monoclinic O₈SiTe₂ [#5] was studied in DFT-HSE06, where its unit-cell volume (Z = 4) equals 545.6 Å³. Within r²SCANh, rhombohedral O₁₂VW₆ [#146] is found to have a unit-cell volume (hexagonal axes) of 730.2 Å³ and a number of atoms in the cell of 57. cubic Al₄CdMgO₈ [#216] was studied in MACE-MPA-0+D3(BJ) (machine-learned potential), where its unit-cell volume equals 564.7 Å³ and its number of formula units Z equals 4. tetragonal BiLuO₃ [#129] was studied in r²SCANh, where its unit-cell volume (Z = 2) equals 155.1 Å³ and its volume per atom equals 15.51 Å³. Within r²SCAN+D3(BJ), monoclinic BiIn₂SbTe₆ [#6] is found to have a unit-cell volume (10 atoms) of 326.7 Å³. orthorhombic GeNbSiZr [#25] was studied in DFT-r2SCAN, where its unit-cell volume equals 139.6 Å³ and its number of formula units Z equals 2. monoclinic ClF₅V₂ [#12] was studied in r²SCAN+rVV10, where its unit-cell volume equals 480.6 Å³ and its number of formula units Z equals 4. orthorhombic B₄Rh₅Sr₂ [#69] was studied in DFT-r2SCAN, where its unit-cell volume equals 627.4 Å³ and its number of atoms in the cell equals 44. Within r²SCAN+rVV10, triclinic BeCl₃Na [#2] is found to have a unit-cell volume of 228.4 Å³ and a number of atoms in the cell of 10. Within DFT-r2SCAN, orthorhombic Au₂CsF₇ [#41] is found to have a unit-cell volume (40 atoms) of 761.6 Å³. Within DFT-r2SCAN, Ti5VNi4 [Pmma] is found to have a unit-cell volume (20 atoms) of 274.8 Å³ and a volume per atom of 13.74 Å³. Within DFT-PBEsol, hexagonal LuO₆ScY₂ [#187] is found to have a unit-cell volume of 138.4 Å³, a number of formula units Z of 1 and a volume per atom of 13.84 Å³.